Simulation summary

1. CoSn3 (space group Cmmm): r2SCAN meta-GGA E_f 0.2 eV per atom
2. Ti₂P (space group P6̄2m): r2SCAN meta-GGA electrical resistivity at 300 K 150 μΩ·cm
3. Fe2Pd5Pt (space group Pbam): r2SCAN meta-GGA electric field gradient Vzz at Fe 0.83 ×10²¹ V/m², Fe-site field-gradient asymmetry parameter 0.20
4. TlScS2 (space group P63/mmc), electrons: HSE06 + SOC 300 K Seebeck coefficient when doped to 1e+18 carriers per cubic centimeter -632 μV K⁻¹, 300 K Seebeck coefficient when doped to 1e+19 carriers per cubic centimeter -435 μV K⁻¹, 300 K Seebeck coefficient when doped to 1e+20 carriers per cubic centimeter -249 μV K⁻¹, 300 K Seebeck coefficient when doped to 1e+21 carriers per cubic centimeter -86 μV K⁻¹
5. LaCuOS (space group P4/nmm), fixed LaCuOSe cell: DFT (PBEsol) computed bandgap 1.6 eV; vs experiment: unstrained LaCuOS (ZrCuSiAs type, P4/nmm): band gap 3.1 eV (direct)
6. VO(OH) (space group I4/m): r2SCAN meta-GGA average volume per atom 10 Å^3/atom
7. CaPbI4 (space group C2/m): r2SCAN+rVV10 me*[010] 0.26 mₑ, effective electron mass at 12° to the c direction 0.55 mₑ, electron mass in a direction 12° away from the perpendicular to the b–c plane 1.9 mₑ
8. CsAuSe2O8 (space group P-1): r2SCAN meta-GGA static εr 6
9. Sn₅Te₆ (space group R3̄m): r2SCAN meta-GGA modulus of rigidity (G) 10 GPa, elastic modulus (E) 28 GPa
10. SrCa₄Al₅Sn (space group P6̄m2): r2SCAN meta-GGA (remark: metallic, and in good metals electrons carry most of the heat) B/G ratio 1.70, longitudinal wave speed cL 5.17 km s⁻¹, speed of sound (transverse waves) 2.97 km s⁻¹, mean sound speed 3.30 km s⁻¹, ΘD 331 K, minimum lattice contribution to the thermal conductivity 0.70 W/m-K
11. SrYScHf2N5 (space group P63mc): r2SCAN meta-GGA bulk modulus B0 194 GPa
12. tau-Ni₂₃B₆: r2SCAN meta-GGA mean atoms-in-molecules (AIM) charge on Ni 0.07 e, mean atoms-in-molecules (AIM) charge on B -0.28 e